Computed values

Within GGA-PBEsol, Ru2Ge (space group Fm-3m) is found to have a density of states within about 0.2 eV of the Fermi level of 1.354 states/eV per atom and a mean Fermi velocity of 4.396 10⁵ m/s.

Ca3Zn (space group Pm-3m) was studied in r2SCAN meta-GGA, where its density of states within about 0.2 eV of the Fermi level equals 1.110 states/eV per atom.

Sr2MnCu3As4 (space group P-4m2) was studied in r2SCAN meta-GGA, where its electrons per atom (filled shells, As 4p) equals 4.3 and its band centre from the Fermi level (filled shells, As 4p) equals -3.48 eV.

Within r²SCAN+rVV10, Sr3Te2S (space group P-3m1) is found to have an elastic constant (C11) of 73.2 GPa, an elastic constant (C12) of 21.8 GPa, an elastic constant (C13) of 28.7 GPa, an elastic constant (C33) of 66.6 GPa, an elastic constant (C44) of 35.2 GPa and an elastic constant (C14) of 10.1 GPa.

Within r²SCAN+U, Tl3Mn2VF9 (space group P-3m1) is found to have an energy above hull of 1 meV/atom, a density of 6.93 g/cm³ and a formation energy with spin-orbit coupling of -2.549 eV/atom.

Ca5Al2Bi6 (space group Pbam) was studied in r2SCAN meta-GGA, where its volume equals 31.1 Å³/atom.

LaNiB3O7 (space group Cmme) was studied in r²SCAN+U, where its highest phonon frequency equals 1343 cm-1, its highest longitudinal phonon frequency at gamma equals 1329 cm-1, its mean phonon frequency equals 566 cm-1, its Debye temperature of the mean phonon frequency equals 1085 K, its widest phonon gap equals 0 cm-1 and its zero point energy equals 105.2 meV/atom.

Within r²SCAN with HSE06 band edges, V_Al in FeAl3 (space group P4_2/mnm) (4c site (0, 0.5, 0), most favorable growth conditions for this defect) (remark: further charges may be stable) is found to have a formation energy with Fermi level at valence band top (charge -2) of 3.38 eV and a formation energy with Fermi level at valence band top (charge -3) of 4.12 eV.